1. YCo₃O₆ (yttrium cobalt oxide) (space group C2/m, monoclinic), Co vacancy, Wyck. 2d, x/a = 0, y/b = 0.5, z/c = 0.5: r2SCAN with HSE06 band edges (remark: further charges may be stable) reorganization energy for electron capture by the q = 0 defect 0.24 eV, average phonon energy for electron capture in charge state 0 66 meV, Huang–Rhys factor (lower bound) for electron capture in the 0 charge state 3.7